Calculated properties

LiCAF (LiCAF) by rev-vdW-DF2 => formation energy from the elements -3.72 eV per atom
RbAgTiCl₆ (P312) by r2SCAN+rVV10 => formation energy from the elements -1.71 eV per atom
CH₃NH₃TlGe₂Cl₆ (P1) by r2SCAN+rVV10 => formation energy from the elements -0.75 eV per atom
CaTiIr2 (P4/mmm) by r2SCAN => formation energy from the elements -0.70 eV per atom
CaGeO3 (P-1) by r2SCAN => formation energy from the elements -2.50 eV per atom [measured: formation enthalpy = -1285.3 kJ/mol (triclinic, 298 K)]
Ba₃HfTi₂O₉ (Amm2) by WC (remark: doubtful: it includes the strain energy of another functional's geometry) => formation energy from the elements -3.30 eV per atom
Ni2CoSn (F-43m) by rev-vdW-DF2 (remark: doubtful: it includes the strain energy of another functional's geometry) => formation energy from the elements -0.04 eV per atom
rutile tin dioxide (P4₂/mnm) by r2SCAN => formation energy from the elements -1.87 eV per atom [measured: formation enthalpy = -577.6 kJ/mol (298 K)]